DFT results

According to r²SCAN+rVV10, triclinic Er6CoBr10 in P-1, #2 (at 600 K) has a cutoff frequency for 50% of the phonon heat transport of 23 cm-1 and a cutoff frequency for 90% of the phonon heat transport of 62 cm-1.